| Crystal | Space group | Case | Method | Result |
|---|---|---|---|---|
| triclinic Mg$_3$Al$_4$Rh(HPO$_4$)$_4$(PO$_4$)$_4$·8H$_2$O | P1, triclinic | - | r2SCAN | compression modulus 40 GPa |
| Sr7GeN6 | Pbcn | (100) surface, ending in Sr over Sr and N, from the bulk band edges | HSE06 | E$_{vac}$ − E$_{CBM}$ 0.07 eV |